At the r²SCAN with spin–orbit coupling level, tetragonal Co2 Ga1 Zn1 in #123 shows a MAE per unit volume of 3.73 MJ/m³ and a MAE of 0.55 meV per magnetic atom.